DFT results

In2Te2Se [I41md] by r2SCAN+rVV10 (remark: elastically unstable) → C11 44.0 GPa, C12 10.8 GPa, C13 5.3 GPa, C33 24.5 GPa, C44 9.7 GPa, C66 -3.8 GPa